tetragonal Yb2Ru3RhSi4 (space group P-4m2, #115) by r2SCAN -> plasma frequency ωp 3.39 eV, Fermi velocity vF (rms) 2.35 ×10⁵ m/s, ρ0λ product 14.7 ×10⁻¹⁶ Ω m², lowest Drude plasma frequency 3.28 eV, largest principal value of ωp 3.59 eV, resistivity scaling figure of merit ρλ for the best axis 14.5 ×10⁻¹⁶ Ω m²
rhombohedral Sn3WO6 (space group R-3, #148) by HSE06 -> total magnetic moment per atom 0.00 μB per atom
orthorhombic LaRuB2 (space group Cmcm, #63) by r2SCAN -> average volume per atom 14.4 Å³/atom
hexagonal SrPtSb (space group P-6m2, #187) by PBEsol -> electron MFP at room temperature 5.703 nm
cubic Cs3Re3S4I4 (space group Fm-3m, #225) by r2SCAN and r2SCAN+rVV10 -> εs 5.9
chalcopyrite ZnSiP2, lithium atom occupying a zinc lattice site, at the allowed chemical potentials that minimize its formation energy by r2SCAN with HSE06 band edges -> E_form (EF at midgap) 0.42 eV
monoclinic GeSeS (space group Pc, #7), 1/1 SL by HSE06+D3 (remark: doubtful: two programs disagree under rev-vdW-DF2) -> lattice constant a 6.586 Å, lattice parameter b 8.367 Å, conventional unit-cell parameter β 103.0 degrees
trigonal W2MoGeC4 (space group P3m1, #156) by PET-OMat-S (machine-learned potential) -> average volume per atom 12.8 Å³/atom
Sc3InN4 (space group Cmmm) by HSE03 -> average volume per atom 11.7 Å³/atom
monoclinic NaMo2(PO4)3 (space group C2, #5) by r2SCAN+U -> rms vibrational amplitude of sodium along a single axis at T = 0 K 0.075 Å, rms vibrational amplitude of molybdenum along a single axis at T = 0 K 0.032 Å, rms vibrational amplitude of phosphorus along a single axis at T = 0 K 0.039 Å, rms vibrational amplitude of oxygen along a single axis at T = 0 K 0.062 Å
rhombohedral KLu2FeSe6 (space group R-3, #148) by r2SCAN -> average volume per atom 28.2 Å³/atom
tetragonal CrSi (space group P4/nmm, #129) by r2SCAN -> Cr 3d partial density of states at the Fermi level per eV per Cr atom 0.51, Si 3p partial density of states at the Fermi level per eV per Si atom 0.054
AgPS (space group Pnma), Cl on S's site by r2SCAN with HSE06 band edges -> zero-phonon transition energy for hole capture by the q = 0 defect 0.70 eV, relaxation energy for hole capture in charge state 0 0.40 eV, average phonon energy ⟨ħω⟩ for hole trapping at a defect of charge 0 39 meV, Huang–Rhys factor S (lower bound, hole capture, q = 0) 10.3, classical barrier for nonradiative hole capture in charge state 0 0.06 eV
rhombohedral Rb2IrNb3O12 (space group R-3m, #166) by HSE06 -> largest unsigned sphere-projected magnetic moment among iridium sites 0.84 Bohr magnetons, largest unsigned sphere-projected magnetic moment among oxygen sites 0.12 Bohr magnetons
hexagonal YPdPb (space group P-62m, #189) by r2SCAN -> reflectance at 450 nm 49 %, reflectance at 550 nm 46 %, reflectance at 633 nm 58 %, reflectance at 650 nm 60 %
defect stannite ZnIn2Se4 (space group I-42m) by r2SCAN+rVV10 -> single-crystal elastic constant C11 54.5 GPa, single-crystal elastic constant C12 32.6 GPa, single-crystal elastic constant C13 31.0 GPa, single-crystal elastic constant C33 54.6 GPa, single-crystal elastic constant C44 28.8 GPa, single-crystal elastic constant C66 31.4 GPa
rhombohedral Y2AgF7 (space group R-3m, #166), electron carriers by HSE06+SOC -> peak thermoelectric power factor per relaxation time at room temperature 4.3 ×10¹⁰ W/(m K² s), peak thermoelectric power factor per relaxation time at 600 K 10 ×10¹⁰ W/(m K² s), peak thermoelectric power factor per relaxation time at 900 K 16 ×10¹⁰ W/(m K² s)
hexagonal CsSmO2 (space group P63/mmc, #194) by r2SCAN -> closest Sm–O contact distance 2.39 Å, closest Cs–O contact distance 3.09 Å
cubic MgAg(100)/tetragonal ZrSiO4(110) interface by r2SCAN+rVV10 with HSE06 band edges (remark: this method failed a lab check: a barrier's change between two metals on one substrate) -> n-type Schottky barrier height 1.15 eV, p-type Schottky barrier height 5.34 eV
rhombohedral Co2AuSi4 (space group R-3m, #166) by r2SCAN -> 3d-projected electron count per Co site in the occupied bands 8.1, centroid of the occupied Co 3d PDOS (EF = 0) -2.21 eV, 5d-projected electron count per Au site in the occupied bands 9.5, centroid of the occupied Au 5d PDOS (EF = 0) -4.99 eV, 3p-projected electron count per Si site in the occupied bands 2.8, centroid of the occupied Si 3p PDOS (EF = 0) -4.39 eV
tetragonal BaAgTeF (space group P4/nmm, #129), dysprosium atom occupying a silver lattice site, at the allowed chemical potentials that minimize its formation energy by r2SCAN+rVV10 with HSE06 band edges -> E_form (EF at midgap) 3.84 eV
tetragonal Ti10ZnSb5 (space group I422, #97) by r2SCAN -> plasma frequency ωp 2.09 eV, Fermi velocity vF (rms) 1.93 ×10⁵ m/s, ρ0λ product 24.4 ×10⁻¹⁶ Ω m², lowest Drude plasma frequency 1.54 eV, largest principal value of ωp 2.89 eV, resistivity scaling figure of merit ρλ for the best axis 14.3 ×10⁻¹⁶ Ω m²
monoclinic Pd4Pt2Cu3 (space group C2/m, #12) by r2SCAN -> plasma frequency ωp 4.72 eV, Fermi velocity vF (rms) 3.14 ×10⁵ m/s, ρ0λ product 8.97 ×10⁻¹⁶ Ω m², lowest Drude plasma frequency 3.73 eV, largest principal value of ωp 5.94 eV, resistivity scaling figure of merit ρλ for the best axis 5.67 ×10⁻¹⁶ Ω m²
hexagonal LaYMg6 (space group P-6m2, #187) by r2SCAN -> interband imaginary permittivity ε″ at 0.5 eV 94, interband imaginary permittivity ε″ at 0.75 eV 56, interband imaginary permittivity ε″ at 1 eV 31, interband imaginary permittivity ε″ at 1.25 eV 26, interband imaginary permittivity ε″ at 1.5 eV 26, interband imaginary permittivity ε″ at 2 eV 19
tetragonal CaTeO4 (space group I41/a, #88) by r2SCAN shifted to the HSE06 gap -> absorption threshold for vertical transitions at α = 1 μm⁻¹ 4.16 eV, computed onset–gap separation (E_onset − E_gap) 0.02 eV, absorption threshold for vertical transitions at α = 10 μm⁻¹ 4.69 eV, direct-transition absorption coefficient α(589 nm) 0.00 per μm, maximum theoretical PV efficiency for a 0.5-micrometer-thick absorber (direct absorption only) 0.0 %
rhombohedral LaRhBr (space group R-3m, #166) by r2SCAN+rVV10 -> interband transition threshold 0.76 eV, plasmonic quality factor −ε1/ε2 at 633 nm 0.00, αs (opaque sample) 55 %, width of the photon-energy range with hyperbolic dispersion 0.00 eV, avg. Im ε_inter for λ from 800 to 2500 nm 5.5
hexagonal HfTaAl (space group P63/mmc, #194), fixed TiTaAl cell by r2SCAN -> C33 435.4 GPa, C44 86.35 GPa, Poisson's ratio νH in the Hill approximation 0.286, longitudinal acoustic velocity (polycrystalline average) 5.251 km/s, speed of sound (shear waves, polycrystal) 2.873 km/s, Debye temperature (elastic) 374.0 K
tetragonal BaLaZnRuO6 (space group I-4, #82) by r2SCAN -> absolute value of the nuclear quadrupole coupling constant of lanthanum 67.9 MHz, highest ν_NQR(La) 14.6 MHz, zz component of the Zn electric-field-gradient tensor in its principal axis system 1.12 ×10²¹ V/m², EFG asymmetry (Zn) 0.05, absolute value of the nuclear quadrupole coupling constant of zinc 3.31 MHz, highest ν_NQR(Zn) 0.992 MHz
non-crystalline Ge12Sb22Se13S53 (at.%) by r2SCAN+rVV10 (remark: a learned potential made the glass) -> ρ 3.70 g/cm3
Cr2P (space group Pnnm) by r2SCAN -> mass density 5.62 g/cm3, formation energy ΔEcp relative to the most competing phases 77 meV/atom, cohesive energy of the solid 3.78 eV per atom, N(EF) 0.49 per eV per atom
orthorhombic Hf3Ru4Sn (space group Pmmm, #47) by r2SCAN -> avg. Im ε_inter for λ from 800 to 2500 nm 25
cubic CuGaF4 (space group P-43m, #215), at 4 GPa by rSCAN -> mean density of states in a window of roughly ±0.2 eV centred on EF 1.212 states/eV per atom